First-principles data

Formula & Space group & Method & Fermi-level density of states [per eV per atom] \\
\hline
LaMgAu4Sn2 & R-3m & r²SCAN & 0.32 \\
CaLa$_4$Te$_5$ & No. 139 & r²SCAN+rVV10 & 0.60 \\
MgCu$_8$Sn$_3$ & No. 156 & r²SCAN & 0.27 \\
FeNi$_2$ & No. 12 & r²SCAN & 0.73 \\
Ca4MgCu & F-43m & r²SCAN & 0.94 \\
Rh$_4$Pt$_4$Sn & No. 139 & r²SCAN & 1.03 \\
Sc6O2N & R-3 & r²SCAN & 0.43 \\
SrCa2LaAg4 & R-3m & r²SCAN & 0.65 \\
Rb$_7$ZrP$_4$ & No. 31 & r²SCAN+rVV10 & 0.79 \\
Mn$_4$Ni$_{15}$In & No. 123 & r²SCAN & 0.49 \\
Sn5Te7 & P-3m1 & r²SCAN+rVV10 & 0.48 \\
Ca$_3$Pt$_2$As$_4$ & No. 12 & r²SCAN & 0.34 \\
Zr3TiN & C2/m & r²SCAN & 0.72 \\
scandium arsenide & No. 194 & r²SCAN & 0.12 \\
Y$_2$Pt$_6$B & No. 166 & r²SCAN & 0.21 \\
YScIr2Ga4 & Amm2 & r²SCAN & 0.58 \\
Ti4Mo5 & C2/m & r²SCAN & 1.05 \\
MgNi2Bi4 & Cmcm & r²SCAN+rVV10 & 0.41 \\
LaInGe & No. 63 & r²SCAN & 0.30 \\
CsCd$_4$As$_3$ & No. 166 & r²SCAN+rVV10 & 0.013 \\
Mg$_2$AgZn$_3$ & No. 166 & r²SCAN & 0.23 \\
Cs$_2$Cu$_5$Se$_4$ & No. 63 & r²SCAN & 0.37 \\
La$_3$PdAg$_3$ & No. 44 & r²SCAN & 0.85 \\
ordered SrMg$_{1.5}$Zn$_{0.5}$Sn$_2$ & No. 115 & r²SCAN & 0.18 \\